roquesite (CuInS2), using the r²SCAN-relaxed structure by r2SCAN with independent particles and HSE06's gap, where absorption reaches 1 per μm → calculated optical gap 1.21 eV [observed: band gap 1.53 eV (chalcopyrite, 300 K)]